## cubic Nb-Ti-Co compound NbTiCo4 [F-43m, cubic]
SevenNet-0 (machine-learned potential) results
unit cell volume (24 atoms): 300.6 Å³

## orthorhombic rubidium silver antimonide Rb2AgSb [Cmcm, orthorhombic]
DFT (r2SCAN) results
unit cell volume: 609.0 Å³
number of formula units Z: 4

## monoclinic lanthanum silver oxide La3AgO6 [P2/m, monoclinic]
SevenNet-0 (machine-learned potential) results
unit cell volume: 158.7 Å³
number of atoms in the cell: 10
volume per atom: 15.87 Å³

## hexagonal cadmium tungsten nitride CdWN2 [P6_3/mmc, hexagonal]
DFT (r2SCAN) results
unit cell volume (8 atoms): 90.56 Å³

## monoclinic magnesium zinc oxide Mg5ZnO6 [C2/m, monoclinic]
rigid-ion Morse (force field) results
unit cell volume: 226.8 Å³
number of atoms in the cell: 24

## tetragonal AcCuOTe [P4/nmm, tetragonal]
r2SCAN+D4 results
unit cell volume (8 atoms): 172.4 Å³

## tetragonal calcium iron cobalt carbide CaFeCoC2 [I-4m2, tetragonal]
DFT (r2SCAN) results
unit cell volume (10 atoms): 115.0 Å³
volume per atom: 11.50 Å³

## Heusler FeCo2In [Fm-3m, cubic]
hybrid DFT (HSE06) results
unit cell volume (Z = 4): 227.7 Å³

## monoclinic neodymium yttrium iodide NdYI3 [C2/m, monoclinic]
r2SCAN+rVV10 results
unit cell volume: 758.8 Å³
number of formula units Z: 4

## La2GeI2 [P-3m1]
vdW-DF-cx results
unit cell volume: 183.6 Å³
number of atoms in the cell: 5

## Mn4Zn3GaSi4 [Amm2]
hybrid DFT (HSE06) results
remark: doubtful
unit cell volume (Z = 2): 380.4 Å³
volume per atom: 15.85 Å³

## monoclinic Al4GeO8 [C2/m, monoclinic]
SevenNet-l3i5 (machine-learned potential) results
unit cell volume (Z = 2): 265.3 Å³

## CoNi2Al8 [P-1]
BEEF-vdW results
unit cell volume: 166.8 Å³
number of atoms in the cell: 11

## hexagonal Pt-Tl compound Pt2Tl [P6/mmm, hexagonal]
DFT-PBEsol results
unit cell volume: 122.3 Å³
number of formula units Z: 2

## orthorhombic zirconium germanide ZrGe7 [Cmcm, orthorhombic]
DFT (r2SCAN) results
unit cell volume (64 atoms): 1377 Å³
volume per atom: 21.52 Å³

## triclinic TlHSe [P-1, triclinic]
r2SCAN+D3(BJ) results
unit cell volume (Z = 2): 154.6 Å³

## tetragonal Sr-Cu-Sn compound SrCu4Sn2 [I4/mcm, tetragonal]
DFT (r2SCAN) results
unit cell volume: 518.0 Å³
number of formula units Z: 4
volume per atom: 18.50 Å³

## rhombohedral Cu2Te2Se [R-3m, rhombohedral]
PET-MAD-S 1.6 (machine-learned potential) results
unit cell volume (hexagonal axes, Z = 3): 335.6 Å³

## SnGeTi4O12 [C2]
DFT-PBEsol results
unit cell volume: 636.5 Å³
number of atoms in the cell: 36

## trigonal BGa2As2Sb [P3m1, trigonal]
PET-OMat-S (machine-learned potential) results
unit cell volume (6 atoms): 131.7 Å³

## cubic Ba-Ir-Ga compound BaIrGa3 [Pm-3m, cubic]
DFT (r2SCAN) results
unit cell volume: 113.9 Å³
number of formula units Z: 1

## BaMgAu2As2 [P-3m1]
DFT (r2SCAN) results
unit cell volume (6 atoms): 136.6 Å³
volume per atom: 22.77 Å³

## MnZnO2 [I41/amd]
MACE-MPA-0 (machine-learned potential) results
unit cell volume: 175.2 Å³
number of atoms in the cell: 16

## hexagonal Mg-Hf-Zr compound Mg3HfZr3 [P6_3/m, hexagonal]
DFT (r2SCAN) results
unit cell volume (Z = 2): 314.4 Å³
volume per atom: 22.46 Å³

## B20 RuGe
DFT (LDA) results
unit cell volume (8 atoms): 110.3 Å³

## monoclinic Si2H2Cl4 [P2_1/c, monoclinic]
r2SCAN+rVV10 results
unit cell volume (Z = 2): 361.4 Å³
volume per atom: 22.59 Å³

## GaMoSbSe5 [P1]
r2SCAN+rVV10 results
unit cell volume (Z = 8): 1612 Å³

## monoclinic Ga6P5As [Cm, monoclinic]
DFT-PBEsol results
unit cell volume (24 atoms): 491.4 Å³

## TlSe-type thallium indium sulfide [I4/mcm, tetragonal]
DFT (r2SCAN) results
unit cell volume: 418.2 Å³
number of atoms in the cell: 16

## hexagonal indium gallium aluminum oxide In2GaAlO6 [P-6m2, hexagonal]
DFT-PBEsol results
unit cell volume: 112.1 Å³
number of formula units Z: 1

## rhombohedral cobalt nickel silicide Co3NiSi4 [R3, rhombohedral]
SevenNet-l3i5 (machine-learned potential) results
unit cell volume (hexagonal axes): 263.5 Å³
number of formula units Z: 3

## triclinic niobium vanadium oxide Nb3VO10 [P1, triclinic]
DFT (r2SCAN) results
unit cell volume: 162.6 Å³
number of formula units Z: 1